First-principles data

We ran DD-r2SCANH on PbP2O6F2 in P-3 and found that its theoretical smallest direct gap is 6.599 eV.